Task: estimate the SCAN+rVV10 result for AgGe$_{2}$Pt$_{7}$ (No. 8).
Answer: unit cell volume (20 atoms) 316.0 Å³

Q: What does r2SCAN meta-GGA give for Hg$_{3}$Sr (No. 194)?
A: The unit cell volume (Z = 2) is 217.7 Å³.

Q: What does r2SCAN+U give for Ag$_{2}$Ni$_{2}$O$_{6}$Rh (No. 12)?
A: The cell volume V is 277.6 Å³ and the number of formula units Z is 2.

Task: estimate the PET-OMat-S+D3(BJ) (machine-learned potential) result for 2H-tungsten disulfide (No. 194).
Answer: unit cell volume 105.8 Å³ and number of formula units Z 2

Q: What does r2SCAN meta-GGA give for F$_{6}$InTl (No. 148) (remark: doubtful: it relaxed to a cell whose proportions differ from the given one's by over 8%)?
A: The volume of the conventional unit cell (hexagonal axes, 24 atoms) is 360.1 Å³.

Task: estimate the rev-vdW-DF2 result for NbWMoSi6 (Fmm2).
Answer: conventional cell volume (36 atoms) 505.8 Å³

Q: What does DFT (PBEsol) give for CHf$_{3}$N$_{3}$Nb (No. 38)?
A: The unit cell volume (16 atoms) is 182.2 Å³ and the volume per atom is 11.39 Å³.

Task: estimate the r2SCAN meta-GGA result for AlIr$_{2}$Mn$_{2}$SiTi$_{2}$ (No. 115).
Answer: unit cell volume (Z = 1) 105.3 Å³ and volume per atom 13.16 Å³